DFT results

Formula & Method & Interfacial energy γ [J m⁻²] \\
\hline
Zr₅Si₃/H-terminated diamond(111) metal-semiconductor junction & r2SCAN meta-GGA & 0.69 \\
IrGe/Ge(001) metal-semiconductor junction & r2SCAN meta-GGA & 0.914 \\
Sc₅Si₃/Si(111) metal-semiconductor junction, with interfacial W & r2SCAN meta-GGA & 0.47 \\
VPt₃/ZnO(000-1) metal-semiconductor junction & r2SCAN meta-GGA & 1.19 \\
Mg on CdTe(110) & r2SCAN meta-GGA & -0.383 \\
Ru/diamond(001) metal-semiconductor junction & r2SCAN meta-GGA & 4.17 \\
HfSi/Si(111) metal-semiconductor junction & r2SCAN meta-GGA & 0.960 \\
Re/diamond(111) metal-semiconductor junction & r2SCAN meta-GGA & 3.71 \\
MoSi2 on Si(110), with segregated Ba & r2SCAN meta-GGA & 1.48 \\
Sr/GaSb(001) metal-semiconductor junction & r2SCAN meta-GGA & -3.10 \\
NbB/GaN(0001) metal-semiconductor junction & r2SCAN meta-GGA & 1.92 \\
La₃Sn₇/BeTe(001) metal-semiconductor junction & r2SCAN meta-GGA & -0.33 \\
TiSi₂/Si(111) metal-semiconductor junction & r2SCAN meta-GGA & 1.34 \\
ErBi on InAs(001) & r2SCAN meta-GGA & -0.87 \\
Zn/GaP(001) metal-semiconductor junction & r2SCAN meta-GGA & 0.543 \\
PtSb/AlGaN₂(0001) metal-semiconductor junction & r2SCAN meta-GGA & 1.64 \\
LaH2 on AlGaN2(000-1) & r2SCAN meta-GGA & 0.40 \\
WN/AlGaN₂(0001) metal-semiconductor junction & r2SCAN meta-GGA & -0.37 \\
NiSi/Ga₂AsP(110) metal-semiconductor junction & r2SCAN meta-GGA & 1.22 \\
Au on AlN(0001) & r2SCAN meta-GGA & 1.56 \\
LaTe/ZnO(0001) metal-semiconductor junction & r2SCAN meta-GGA & -2.15 \\
Tb/BP(001) metal-semiconductor junction & r2SCAN meta-GGA & -2.32 \\
PdSi on InP(110) & r2SCAN meta-GGA & 0.75 \\
ScNi₂Ga/3C-SiC(001) metal-semiconductor junction & r2SCAN meta-GGA & 0.99 \\